Calculated properties

* Ta$_3$B$_4$ (Immm, No. 71): SevenNet-0 (machine-learned potential) cell volume V (14 atoms) 146.3 Å³
* PaCoF$_6$ (R$\bar{3}$, No. 148): r2SCAN+U cell volume (hexagonal axes) 388.6 Å³, number of formula units Z 3, volume per atom 16.19 Å³